r2SCAN+rVV10 predicts that C11H15Cl2NO2 in P21 has an elastic modulus c11 of 23.1 GPa, an elastic modulus c12 of 7.3 GPa, an elastic modulus c13 of 8.1 GPa, an elastic modulus c22 of 14.7 GPa, an elastic modulus c23 of 12.4 GPa and an elastic modulus c33 of 24.1 GPa.
r²SCAN gives TmCuSi in P6_3/mmc an elastic modulus c11 of 233 GPa, an elastic modulus c12 of 63.5 GPa, an elastic modulus c13 of 73.1 GPa, an elastic modulus c33 of 117 GPa and an elastic modulus c44 of 67.7 GPa.
r²SCAN predicts that Ba3Zn4Al2 in C2/m has an elastic modulus c44 of 22.8 GPa, an elastic modulus c55 of 11.9 GPa, an elastic modulus c66 of 11.7 GPa, an elastic modulus c15 of -5.3 GPa, an elastic modulus c25 of 4.6 GPa and an elastic modulus c35 of -0.6 GPa.
r²SCAN predicts that SrTiGeO5 in C2/c has an elastic modulus c46 of 26.4 GPa.